Simulation summary

the Mg-Cr-Zn compound MgCrZn₄ [F4̄3m, No. 216] was studied in DFT (r2SCAN), where its color coordinate L* equals 82, its color coordinate a* equals -1, its CIE 1976 b* coordinate equals -5 and its CIE 1976 a,b chroma equals 5.
Within r²SCAN+rVV10 shifted to the HSE06 gap, cesium calcium chloride (Cs₂Ca₃Cl₈) [C2/m, No. 12] is found to have a RI (long-wavelength limit) of 1.58, a high-frequency dielectric constant of 2.50, a refractive index at 589 nm of 1.60, a Δn(λ → ∞) of 0.005, a birefringence at a wavelength of 589 nm of 0.005 and a V_d of 47.
GaAsO₄ [P2₁/c, No. 14] was studied in r²SCAN, Reuss's bound at 300 K, where its Reuss bulk modulus K_R at 300 K (r2SCAN) equals 200.6 GPa.
Within r²SCAN+rVV10 shifted to the HSE06 gap, C₆H₁₈Cl₂N₂O₄ [P1, No. 1] is found to have a direct absorption onset at α = 1 μm⁻¹ of 6.68 eV, a calculated absorption onset energy minus bandgap of 0.17 eV, a direct absorption onset at α = 10 μm⁻¹ of 7.86 eV, an absorption coefficient at 589 nm from direct transitions of 0.00 per μm and an ideal solar cell efficiency for a 0.5 μm thick absorber with direct absorption only of 0.0 %.
yttrium silver fluoride (YAg₇F₁₂) [P1̄, No. 2] was studied in DFT (r2SCAN), where its E_above_hull equals 72 meV per atom, its E_coh per atom equals 3.55 eV/atom and its ρ equals 5.78 g/cc.
Ga3BP4 [R3m] (-2% uniaxial strain along [0001]) was studied in PET-MAD-S 1.6 (machine-learned potential), where its V/N equals 17.8 Å3/atom.
Within r²SCAN+rVV10, thallium lead neptunium bromide (TlPbNpBr₆) [Cc, No. 9] is found to have an enthalpy of formation of -1.39 eV/atom.
Within DFT (r2SCAN), dysprosium iron germanide (DyFeGe₂) [P2₁/m, No. 11] is found to have a mean Bader effective charge Q_B of Dy of 1.59 e, a mean Bader effective charge Q_B of Fe of -0.20 e and a mean Bader effective charge Q_B of Ge of -0.70 e.
CoNi2Zn4 [I4/mmm] was studied in DFT (r2SCAN), where its mean Bader effective charge Q_B of Co equals -0.21 e, its mean Bader effective charge Q_B of Ni equals -0.28 e and its mean Bader effective charge Q_B of Zn equals 0.19 e.
FeHfBC [P4/nmm, No. 129] was studied in DFT (r2SCAN) (remark: metallic, and in good metals electrons carry most of the heat), where its Pugh's ratio B/G equals 1.73, its longitudinal sound velocity v_L equals 6.36 km/s, its v_t equals 3.63 km/s, its Debye sound velocity v_D equals 4.04 km/s, its θ_Debye equals 548 K and its theoretical minimum κ_L equals 1.6 W/mK.
the La-Pt-In compound LaPt₂In₃ [P6/mmm, No. 191] was studied in DFT (r2SCAN), where its plasma frequency equals 5.62 eV, its rms band velocity at the Fermi level equals 7.84 ×10⁵ m/s, its figure of merit ρ_0λ equals 13.3 ×10⁻¹⁶ Ω m², its minimum plasma frequency equals 5.54 eV, its largest principal plasma frequency equals 5.77 eV and its ρ × λ (best axis) equals 13.0 ×10⁻¹⁶ Ω m².
Within DFT (r2SCAN), a neutral Sr vacancy in Sr3Ag2As3 [Cmcm] is found to have a vacancy-induced Δμ_tot of 0.00 Bohr magnetons.
Within DFT (r2SCAN), the Hf-Ti-Ir compound HfTiIr₂ [Cmcm, No. 63] is found to have an imaginary dielectric function ε_2 (interband only) at 3 eV of 18 and an imaginary dielectric function ε_2 (interband only) at 5 eV of 13.
Within r²SCAN+rVV10, the W-Mo-Mn-Cr compound W₃Mo₆MnCr₂ [Imm2, No. 44] is found to have a V/N of 14.5 Å3/atom.
Within DFT (r2SCAN), MnLiTeO₆ [P312, No. 149] is found to have a 400–700 nm absorption cross section per volume of a sphere in water in the small-particle limit of 2.1 μm²/μm³ and a 700–1350 nm absorption cross section per volume of a sphere in water in the small-particle limit of 9.2 μm²/μm³.
Within hybrid DFT (HSE06), InNbO4 [P2/c] is found to have a calculated E_g^dir of 4.94 eV.